Calculated properties

Compound	Symmetry	Functional	Result
tetragonal MgInGa$_{2}$	P4/mmm	r2SCAN	ε$_{2}$ at 3 eV excluding the intraband (Drude) term 6.9; ε$_{2}$ at 5 eV excluding the intraband (Drude) term 1.5
monoclinic YbBO$_{2}$(OH)	P2$_{1}$/c	r2SCAN	ε$_{2}$ at 3 eV excluding the intraband (Drude) term 1.1; ε$_{2}$ at 5 eV excluding the intraband (Drude) term 0.28
orthorhombic AuSiTe	Pnma	r2SCAN+rVV10	ε$_{2}$ at 3 eV excluding the intraband (Drude) term 10; ε$_{2}$ at 5 eV excluding the intraband (Drude) term 9.7
CaLaPd5Ga2	P4/mmm	r2SCAN	ε$_{2}$ at 3 eV excluding the intraband (Drude) term 8.8; ε$_{2}$ at 5 eV excluding the intraband (Drude) term 7.2
orthorhombic Ti$_{3}$TaRh$_{4}$	Pmma	r2SCAN	ε$_{2}$ at 0.5 eV excluding the intraband (Drude) term 87; ε$_{2}$ at 0.75 eV excluding the intraband (Drude) term 65; ε$_{2}$ at 1 eV excluding the intraband (Drude) term 43; ε$_{2}$ at 1.25 eV excluding the intraband (Drude) term 28; ε$_{2}$ at 1.5 eV excluding the intraband (Drude) term 26; ε$_{2}$ at 2 eV excluding the intraband (Drude) term 22
cubic Li$_{2}$MgIr	P-43m	r2SCAN	ε$_{2}$ at 3 eV excluding the intraband (Drude) term 8.8; ε$_{2}$ at 5 eV excluding the intraband (Drude) term 2.3
Y2CoPdAl4	Amm2	r2SCAN	ε$_{2}$ at 3 eV excluding the intraband (Drude) term 11; ε$_{2}$ at 5 eV excluding the intraband (Drude) term 7.8
WCoP	P-62m	r2SCAN	ε$_{2}$ at 3 eV excluding the intraband (Drude) term 18; ε$_{2}$ at 5 eV excluding the intraband (Drude) term 12
hexagonal Mg$_{4}$IrPdSi$_{2}$	P-6m2	r2SCAN	ε$_{2}$ at 0.5 eV excluding the intraband (Drude) term 11; ε$_{2}$ at 0.75 eV excluding the intraband (Drude) term 14; ε$_{2}$ at 1 eV excluding the intraband (Drude) term 13; ε$_{2}$ at 1.25 eV excluding the intraband (Drude) term 12; ε$_{2}$ at 1.5 eV excluding the intraband (Drude) term 12; ε$_{2}$ at 2 eV excluding the intraband (Drude) term 17
hexagonal BaNi$_{2}$Ga$_{9}$	P6/mmm	r2SCAN	ε$_{2}$ at 0.5 eV excluding the intraband (Drude) term 78; ε$_{2}$ at 0.75 eV excluding the intraband (Drude) term 52; ε$_{2}$ at 1 eV excluding the intraband (Drude) term 44; ε$_{2}$ at 1.25 eV excluding the intraband (Drude) term 52; ε$_{2}$ at 1.5 eV excluding the intraband (Drude) term 57; ε$_{2}$ at 2 eV excluding the intraband (Drude) term 32
YSc2Au4Zn	R-3m	r2SCAN	ε$_{2}$ at 3 eV excluding the intraband (Drude) term 8.5; ε$_{2}$ at 5 eV excluding the intraband (Drude) term 8.0
monoclinic Ca$_{3}$NiSi$_{3}$	C2/m	r2SCAN	ε$_{2}$ at 3 eV excluding the intraband (Drude) term 11; ε$_{2}$ at 5 eV excluding the intraband (Drude) term 7.0
monoclinic Ni$_{3}$RhTe$_{8}$	C2/m	r2SCAN+rVV10	ε$_{2}$ at 3 eV excluding the intraband (Drude) term 9.0; ε$_{2}$ at 5 eV excluding the intraband (Drude) term 5.5
orthorhombic MoPt$_{3}$Si$_{4}$	Pnma	r2SCAN	ε$_{2}$ at 3 eV excluding the intraband (Drude) term 16; ε$_{2}$ at 5 eV excluding the intraband (Drude) term 14
cubic Sc$_{4}$Rh$_{7}$Ge$_{6}$	Im-3m	r2SCAN	ε$_{2}$ at 0.5 eV excluding the intraband (Drude) term 23; ε$_{2}$ at 0.75 eV excluding the intraband (Drude) term 14; ε$_{2}$ at 1 eV excluding the intraband (Drude) term 19; ε$_{2}$ at 1.25 eV excluding the intraband (Drude) term 17; ε$_{2}$ at 1.5 eV excluding the intraband (Drude) term 23; ε$_{2}$ at 2 eV excluding the intraband (Drude) term 26
orthorhombic TiRuSb	Pnma	r2SCAN	ε$_{2}$ at 3 eV excluding the intraband (Drude) term 19; ε$_{2}$ at 5 eV excluding the intraband (Drude) term 9.0